{"formula": "KMgAs", "sg": "P4/nmm, #129", "case": "at 300 K", "xc": "r²SCAN+rVV10", "median mean free path of heat-carrying phonons [nm]": 24, "median heat-carrier speed [km s⁻¹]": 2.5, "median phonon lifetime (heat-carrying modes) [ps]": 9.1}
{"formula": "Heusler ZrAu2In", "case": "neutral interstitial H atom, 32-atom cell", "xc": "r²SCAN+D3(BJ)-ATM", "DOS near EF (about ±0.4 eV) [states/eV per atom]": 0.348}